Simulation summary

At the DFT-r2SCAN level, Y2RuPdAl4 in #38 shows a unit cell volume of 304.3 Å³ and a number of formula units Z of 2.
According to DFT-PBE, Hf2ZrCN2 in #156 has a volume of the unit cell (6 atoms) of 72.94 Å³.
According to WC, cubic diamond (C) has a unit cell volume (8 atoms) of 46.01 Å³.
According to DFT-PBEsol, BaSrZrSnO6 in #216 has a unit cell volume of 559.9 Å³ and a number of formula units Z of 4.
At the DFT-PBE level, Mg4AlNbO8 in I-4 shows a cell volume V (28 atoms) of 360.9 Å³.
At the DFT-r2SCAN level, NdNiP in #194 shows a volume of the conventional unit cell (Z = 4) of 219.2 Å³ and a volume per atom of 18.27 Å³.
According to DFT-r2SCAN, ordered Mg0.2Cd0.2Zn0.6S in #160 has a cell volume (hexagonal axes, 30 atoms) of 638.8 Å³.
At the DFT-r2SCAN level, Sr2Ca6IrPd in #225 shows a unit cell volume (Z = 4) of 1483 Å³ and a volume per atom of 37.07 Å³.